Simulation summary

V2MoO6 (vanadium molybdenum oxide) (P42/mnm); r2SCAN+U; formation energy from the elements: -2.32 eV atom⁻¹
CoHfF6 (cobalt hafnium fluoride) (R-3); DFT-r2SCAN (remark: doubtful: the cell isn't fully relaxed); formation energy from the elements: -3.36 eV atom⁻¹
SSe2TeZn4 (P-4m2); PET-MAD-S 1.6 (machine-learned potential); formation energy from the elements: -0.81 eV atom⁻¹
La3Pt2 (R-3); DFT-r2SCAN; formation energy from the elements: -1.05 eV atom⁻¹
Zn5STe4 (I-4); rSCAN; formation energy from the elements: -0.63 eV atom⁻¹
Na2LaAcTe4 (P2/m); r2SCAN+rVV10; formation energy from the elements: -1.65 eV atom⁻¹
MgSc2Ir intermetallic (P4/mmm); DFT-HSE06; formation energy from the elements: -0.69 eV atom⁻¹
NiPtBi4 (P2/m); r2SCAN+rVV10; formation energy from the elements: -0.09 eV atom⁻¹